## NaSnAs (P3m1)
PET-OMat-S+D3(BJ) (machine-learned potential) results
volume of the conventional unit cell (Z = 1): 79.44 Å³

## SnPt3S4Se4 (P3m1, no. 156)
r2SCAN+D3(BJ) results
volume of the conventional unit cell: 253.0 Å³
number of atoms in the cell: 12

## GeSi6N4 (P21)
r²SCAN results
volume of the conventional unit cell: 317.2 Å³
number of atoms in the cell: 22

## Sr2ZrNbO6 (Fm-3m)
MACE-MPA-0 (machine-learned potential) results
volume of the conventional unit cell: 566.0 Å³
number of formula units Z: 4

## InGa2 (I4/mmm)
vdW-DF3-opt1 results
volume of the conventional unit cell: 125.9 Å³
number of atoms in the cell: 6

## ScPtNiZn (I-4m2)
HSE06 results
volume of the conventional unit cell (Z = 2): 117.8 Å³

## hafnium manganese silicide (HfMnSi2) (Immm, no. 71)
r²SCAN results
volume of the conventional unit cell: 688.8 Å³
number of formula units Z: 12

## Te (R-3)
PET-OMAD-S (machine-learned potential) results
volume of the conventional unit cell (hexagonal axes, 18 atoms): 592.5 Å³

## intermetallic ScCo5 (F-43m, no. 216)
r²SCAN results
volume of the conventional unit cell: 300.5 Å³
number of atoms in the cell: 24
volume per atom: 12.52 Å³

## barium lead oxide (BaPb2O) (P4/nmm, no. 129)
r2SCAN+rVV10 results
volume of the conventional unit cell (8 atoms): 206.3 Å³

## gallium aluminum oxide (GaAlO3) (R3c, no. 161)
PBEsol results
volume of the conventional unit cell (hexagonal axes, Z = 6): 273.1 Å³

## zinc-blende CdS (F-43m, no. 216)
MACE-MPA-0 (machine-learned potential) results
volume of the conventional unit cell (8 atoms): 210.4 Å³
volume per atom: 26.30 Å³

## intermetallic Hf2NbMn3 (R-3m, no. 166)
MACE-MPA-0 (machine-learned potential) results
volume of the conventional unit cell (hexagonal axes): 283.7 Å³
number of formula units Z: 3

## tin germanide (SnGe3) (Cmcm, no. 63)
PET-OMat-S (machine-learned potential) results
volume of the conventional unit cell: 432.2 Å³
number of formula units Z: 4
volume per atom: 27.01 Å³

## Na3AsS4 (I-42m, no. 121)
PBEsol results
volume of the conventional unit cell: 429.7 Å³
number of formula units Z: 2

## indium aluminum antimonide (InAlSb2) (I-42d, no. 122)
PBEsol results
volume of the conventional unit cell: 508.7 Å³
number of formula units Z: 4

## intermetallic TiMo (I4/mmm, no. 139)
PET-OMAD-S (machine-learned potential) results
volume of the conventional unit cell (Z = 8): 247.9 Å³

## NaLiGe2Ta2O10 (C2, no. 5)
PBEsol results
volume of the conventional unit cell: 399.1 Å³
number of formula units Z: 2

## zinc-blende BePo
r²SCAN results
volume of the conventional unit cell (Z = 4): 202.2 Å³

## InPSTe3 (P1, no. 1)
PBEsol results
volume of the conventional unit cell: 185.9 Å³
number of formula units Z: 1

## platinum nickel silicide (Pt3NiSi4) (Pm, no. 6)
revPBE results
volume of the conventional unit cell: 118.7 Å³
number of formula units Z: 1

## In3BP3As (R3m, no. 160)
LDA results
volume of the conventional unit cell (hexagonal axes): 531.1 Å³
number of formula units Z: 3
volume per atom: 22.13 Å³

## Ag2In2GaSn3 (C222)
PBEsol results
volume of the conventional unit cell (Z = 2): 359.9 Å³

## lithium titanium nitride (LiTi7N8) (Pmmm, no. 47)
r²SCAN results
volume of the conventional unit cell (16 atoms): 149.8 Å³
volume per atom: 9.360 Å³

## intermetallic V4FeRu (P4/mmm, no. 123)
r²SCAN results
volume of the conventional unit cell (Z = 1): 78.12 Å³

## intermetallic WMo2 (P-1, no. 2)
r²SCAN results
volume of the conventional unit cell: 94.44 Å³
number of formula units Z: 2

## zirconium molybdenum nitride (ZrMoN2) (P-6m2, no. 187)
PBE results
volume of the conventional unit cell: 51.36 Å³
number of formula units Z: 1

## intermetallic Zr2Mn3Ni (R-3m, no. 166)
r²SCAN results
volume of the conventional unit cell (hexagonal axes, Z = 3): 287.6 Å³

## Ba3Mo2O5N2 (I4/mmm, no. 139)
r²SCAN results
volume of the conventional unit cell: 365.5 Å³
number of atoms in the cell: 24

## beryllium fluoride (BeF2) (I-42d, no. 122)
r²SCAN results
volume of the conventional unit cell: 150.5 Å³
number of formula units Z: 4

## rock-salt GeTe
LDA results
volume of the conventional unit cell (8 atoms): 208.1 Å³

## monoclinic LiMnO2 (C2/m, no. 12)
r2SCAN+U results
volume of the conventional unit cell (Z = 2): 73.84 Å³